First-principles data

Within PBE, LiK2BO3 (space group C2, no. 5) is found to have a unit cell volume (28 atoms) of 395.4 Å³.
Al4AgCo (space group R-3m, no. 166) was studied in PBE, where its unit cell volume (hexagonal axes) equals 307.0 Å³ and its number of atoms in the cell equals 18.
Within PBEsol, CuYC2 (space group Amm2, no. 38) is found to have a unit cell volume of 97.48 Å³ and a number of formula units Z of 2.
Within PBE, VTaO5 (space group I4mm, no. 107) is found to have a unit cell volume of 239.9 Å³ and a number of formula units Z of 2.
paraelectric NbLiO3 was studied in r2SCAN, where its unit cell volume (hexagonal axes) equals 318.4 Å³ and its number of formula units Z equals 6.
TaTi5C4Si2 (space group P3m1) was studied in PBEsol, where its unit cell volume (Z = 1) equals 142.4 Å³.
chalcopyrite GaLiTe2 was studied in optB86b-vdW, where its unit cell volume equals 479.2 Å³ and its number of atoms in the cell equals 16.
Within r²SCAN+D4, BF13SOC2 (space group P1, no. 1) is found to have a unit cell volume (Z = 1) of 255.4 Å³.
Within PET-MAD-S 1.6+D3(BJ) (machine-learned potential), ScInN2 (space group R-3m) is found to have a unit cell volume (hexagonal axes, 12 atoms) of 141.2 Å³ and a volume per atom of 11.77 Å³.
PbSnSe2 (space group Amm2) was studied in LDA, where its unit cell volume (8 atoms) equals 206.5 Å³.
Within r2SCAN, Sc2PdBaO6 (space group P312, no. 149) is found to have a unit cell volume (Z = 1) of 157.5 Å³.
Li3PSe3S (space group Cm, no. 8) was studied in rev-vdW-DF2, where its unit cell volume equals 354.8 Å³ and its number of formula units Z equals 2.
CdZnHg6Te8 (space group P1, no. 1) was studied in BEEF-vdW, where its unit cell volume equals 593.8 Å³ and its number of formula units Z equals 1.
Within r2SCAN, Zn2MgBi3O8 (space group P-1, no. 2) is found to have a unit cell volume (14 atoms) of 203.7 Å³.
C12H14N4O2 (space group P21/c) was studied in HSE06+D3, where its unit cell volume (Z = 2) equals 563.1 Å³.
Within r2SCAN, In2ScSr (space group Pmma, no. 51) is found to have a unit cell volume (8 atoms) of 217.1 Å³ and a volume per atom of 27.14 Å³.